Calculated properties

## CuGd2KS4 [#63]
DFT (r2SCAN) results
one-dimensional rms displacement of K atoms at 298 K: 0.135 angstrom
one-dimensional rms displacement of Gd atoms at 298 K: 0.084 angstrom
one-dimensional rms displacement of Cu atoms at 298 K: 0.111 angstrom
one-dimensional rms displacement of S atoms at 298 K: 0.094 angstrom

## CrSr2N3 [#2]
DFT (r2SCAN) results
one-dimensional rms displacement of Sr atoms at 298 K: 0.085 angstrom
one-dimensional rms displacement of Cr atoms at 298 K: 0.064 angstrom
one-dimensional rms displacement of N atoms at 298 K: 0.091 angstrom

## SnTiCa2Si2O10 [#2]
DFT (r2SCAN) results
one-dimensional rms displacement of Ca atoms at 298 K: 0.117 angstrom
one-dimensional rms displacement of Ti atoms at 298 K: 0.065 angstrom
one-dimensional rms displacement of Sn atoms at 298 K: 0.060 angstrom
one-dimensional rms displacement of Si atoms at 298 K: 0.061 angstrom
one-dimensional rms displacement of O atoms at 298 K: 0.081 angstrom

## alpha-lithium gallate
DFT (r2SCAN) results
one-dimensional rms displacement of Li atoms at 298 K: 0.119 angstrom
one-dimensional rms displacement of Ga atoms at 298 K: 0.061 angstrom
one-dimensional rms displacement of O atoms at 298 K: 0.068 angstrom

## AlInN2 [#122]
DFT (r2SCAN) results
one-dimensional rms displacement of In atoms at 298 K: 0.065 angstrom
one-dimensional rms displacement of Al atoms at 298 K: 0.060 angstrom
one-dimensional rms displacement of N atoms at 298 K: 0.066 angstrom

## Ba3Mn2V4O14F2 [C2/m]
r2SCAN+U results
one-dimensional rms displacement of Ba atoms at 298 K: 0.099 angstrom
one-dimensional rms displacement of Mn atoms at 298 K: 0.091 angstrom
one-dimensional rms displacement of V atoms at 298 K: 0.085 angstrom
one-dimensional rms displacement of O atoms at 298 K: 0.112 angstrom
one-dimensional rms displacement of F atoms at 298 K: 0.107 angstrom

## NiPt(CN)6 [Fm-3m]
DFT (r2SCAN) results
one-dimensional rms displacement of Ni atoms at 298 K: 0.093 angstrom
one-dimensional rms displacement of Pt atoms at 298 K: 0.087 angstrom
one-dimensional rms displacement of C atoms at 298 K: 0.116 angstrom
one-dimensional rms displacement of N atoms at 298 K: 0.134 angstrom

## InGeTe3 [R-3]
r2SCAN+rVV10 results
one-dimensional rms displacement of In atoms at 298 K: 0.138 angstrom
one-dimensional rms displacement of Ge atoms at 298 K: 0.119 angstrom
one-dimensional rms displacement of Te atoms at 298 K: 0.123 angstrom